DFT results

When monoclinic ScHf3S6 (space group C2/m) is calculated with r²SCAN, the bulk modulus is 84 GPa.

When hexagonal Lu3Y2GaN6 (space group P-6m2) is calculated with MACE-MPA-0 (machine-learned potential), the bulk modulus is 121 GPa.